First-principles data

We ran r2SCAN on ScTaO4 in Pmn21 and found that its unit cell volume (Z = 2) is 233.6 Å³.